Calculated properties

r2SCAN+rVV10 gives monoclinic Mn$_2$SnS$_6$ (C2/m) (temp. 300 K) a κ$_{lat}$ (a axis) of 5.2 W m⁻¹ K⁻¹, a lattice thermal conductivity along [010] of 24 W m⁻¹ K⁻¹ and a κ$_{ph}$ ∥ c of 9.6 W m⁻¹ K⁻¹. r2SCAN gives LaGaOSe2 (Pca21) (at 300 K) a κ$_{lat}$ (a axis) of 4.5 W m⁻¹ K⁻¹, a lattice thermal conductivity along [010] of 2.1 W m⁻¹ K⁻¹ and a κ$_{ph}$ ∥ c of 5.2 W m⁻¹ K⁻¹.